Formula & Space group & Case & Theory & Result \\
\hline
Ag$_4$HgGe$_2$S$_7$ & Cc & $\mathrm{Tb_{Hg}}$, in the growth that favours it most & r2SCAN with HSE06 band edges & formation energy with Fermi level in mid gap 0.63 eV \\
IrPTe & P2$_1$3 & at 600 K & r2SCAN & median free path (heat carriers) 82 nm; median speed (heat carriers) 2.6 km/s; median lifetime (heat carriers) 35 ps \\
KBa2SrCrTiRu2O12 & Cmme & - & r2SCAN+U & magnetisation with spins free to turn 0.09 T; lead of the lowest order, collinear or not, over parallel spins 205 meV per magnetic atom \\
Cu$_2$BeSiTe$_4$ & I-42m & negative charge carriers (e⁻) & HSE06 with spin–orbit coupling & highest power factor over relaxation time (with a coefficient of at least 100 microvolt per K, 300 K) 4.3 ×10¹⁰ W/(m K² s); highest power factor over relaxation time (with a coefficient of at least 100 microvolt per K, 600 K) 16 ×10¹⁰ W/(m K² s) \\